DFT results

| Formula | Space group | System | Functional | Phonon ⟨Γ/ω⟩ at 300 K (MLIP, BTE) [%] |
|---|---|---|---|---|
| Cs4Mg3Cl10 | Cmce | temperature: 300 | Boltzmann equation in PET-MAD, on a structure that the potential relaxed and DFT didn't | 8.50 |
| Tl2SiTe4 | P21/c | temperature: 300 | Boltzmann equation in PET-MAD, on a structure that the potential relaxed and DFT didn't | 11.81 |